Calculated properties

| Compound | Space group | Case | Method | Lowest q = 0 optical phonon frequency ν_opt (minus sign if imaginary) [1/cm] |
|---|---|---|---|---|
| tetragonal yttrium disilicide | - | uniaxial [100] strain of +3%, laterally clamped | PET-OMat-S (machine-learned potential) | 81.87 |
| SrCa3Ge4 | Cm | +2% uniaxial strain along [100] | PET-OMAD-S (machine-learned potential) | 79.53 |